crystal  space group  method  result
LaMnRuAs₂  I4̄m2, tetragonal  r2SCAN  Bader partial charge averaged over La sites 1.52 e; Bader partial charge averaged over Mn sites 0.77 e; Bader partial charge averaged over Ru sites -0.39 e; Bader partial charge averaged over As sites -0.95 e
C2H6SeSCl2  P21  r2SCAN+rVV10  Bader partial charge averaged over C sites -0.18 e; Bader partial charge averaged over H sites 0.11 e; Bader partial charge averaged over Se sites 0.52 e; Bader partial charge averaged over S sites 0.21 e; Bader partial charge averaged over Cl sites -0.52 e